Ba3V2O7 (I4/mmm); r²SCAN+rVV10; cell volume: 326.6 Å³; number of atoms in the cell: 24
PdPtNi₂ (No. 166); PET-OMat-S (machine-learned potential); cell volume V (hexagonal axes, Z = 3): 160.4 Å³
Zn₂AlO₂(AsO₄) (No. 31); r²SCAN+rVV10; volume of the conventional unit cell (80 atoms): 824.8 Å³
Mn₂Rh₂CoIrSi₂ (No. 115); DFT (PBEsol); volume of the unit cell (Z = 1): 100.2 Å³
SrCa₂As₂P (No. 38); DFT (PBEsol); volume of the unit cell: 628.7 Å³; number of atoms in the cell: 24
Ca2NBr (R3m); PET-OMat-S (machine-learned potential); unit cell volume (hexagonal axes, 12 atoms): 251.2 Å³
YAlGe (P21/m); DFT (PBEsol); volume of the conventional unit cell: 118.9 Å³; number of atoms in the cell: 6; volume per atom: 19.81 Å³
Sr₃Ag₂As₃ (No. 63); r2SCAN meta-GGA; cell volume V: 863.4 Å³; number of formula units Z: 4; volume per atom: 26.98 Å³
NbFeCoGa (No. 216); MACE-MPA-0 (machine-learned potential); cell volume V: 209.5 Å³; number of atoms in the cell: 16
Ni₂CuAl₄ (No. 160); MACE-MPA-0 (machine-learned potential); unit cell volume (hexagonal axes): 286.7 Å³; number of formula units Z: 3
Ag₂Al₁₃ (No. 164); r2SCAN meta-GGA; cell volume V (15 atoms): 241.5 Å³
Y3Rh2Ge7 (Cmmm); r2SCAN meta-GGA; volume of the conventional unit cell (Z = 2): 463.9 Å³
Ta2VN5 (P21/m); r2SCAN meta-GGA; volume of the unit cell: 388.2 Å³; number of atoms in the cell: 32
TlAg₂IF₂ (No. 11); r2SCAN meta-GGA; unit-cell volume: 267.4 Å³; number of atoms in the cell: 12
PdAg₄Cd₂Zn (No. 166); MACE-MPA-0 (machine-learned potential); conventional cell volume (hexagonal axes, 24 atoms): 430.0 Å³
CsBaBr₃ (No. 167); HSE06 hybrid DFT; unit cell volume (hexagonal axes, 30 atoms): 1418 Å³
NbPd₆Sb (No. 123); PET-MAD-S 1.6 (machine-learned potential); conventional cell volume (8 atoms): 126.9 Å³
rock-salt gallium nitride (No. 225); GFN1-xTB (tight binding); unit cell volume: 88.26 Å³; number of atoms in the cell: 8
Sr2CdSb2 (Cmc21); DFT (PBEsol); cell volume (20 atoms): 653.4 Å³; volume per atom: 32.67 Å³
beta-iron monoboride; DFT-LDA; volume of the conventional unit cell (Z = 4): 60.08 Å³
SrMgSi (No. 129); r2SCAN meta-GGA; unit-cell volume: 154.8 Å³; number of atoms in the cell: 6; volume per atom: 25.80 Å³
MnFe₆Pd (No. 123); MACE-MPA-0 (machine-learned potential); cell volume: 99.57 Å³; number of atoms in the cell: 8
nickeline (nickel arsenide); DFT (PBE); unit cell volume (4 atoms): 58.13 Å³
VMoF₆ (No. 148); HSE06 hybrid DFT; conventional cell volume (hexagonal axes, Z = 3): 336.9 Å³
Sr₂HfSnO₆ (No. 225); DFT (PBEsol); conventional cell volume (40 atoms): 544.5 Å³; volume per atom: 13.61 Å³
CdAgCl₃ (No. 162); r2SCAN meta-GGA; unit cell volume: 249.1 Å³; number of formula units Z: 2
Ta₇Ni (No. 229); PET-OMat-S (machine-learned potential); unit cell volume: 277.6 Å³; number of atoms in the cell: 16; volume per atom: 17.35 Å³
Ti₄C₃Si (No. 25); r2SCAN meta-GGA; unit cell volume: 99.06 Å³; number of formula units Z: 1; volume per atom: 12.38 Å³
Fe₇Co₄Ga (No. 2); r2SCAN meta-GGA; unit cell volume: 139.8 Å³; number of formula units Z: 1
ZnHg₄Se₂Te₃ (No. 8); MACE-MPA-0 (machine-learned potential); unit cell volume: 658.3 Å³; number of formula units Z: 2
bcc barium; DFT-LDA; unit cell volume (2 atoms): 101.1 Å³; volume per atom: 50.55 Å³
InAl₂AsSb₂ (No. 8); SevenNet-0 (machine-learned potential); volume of the conventional unit cell (Z = 2): 357.7 Å³